Crystal  Symmetry  Functional  Result
Sc2HfRu3Si3  Amm2  r2SCAN meta-GGA  mean Bader charge (Sc) 1.57 e; mean Bader charge (Hf) 1.67 e; mean Bader charge (Ru) -0.98 e; mean Bader charge (Si) -0.62 e
La2PtCu2  C2/m  r2SCAN meta-GGA  mean Bader charge (La) 1.42 e; mean Bader charge (Pt) -1.47 e; mean Bader charge (Cu) -0.68 e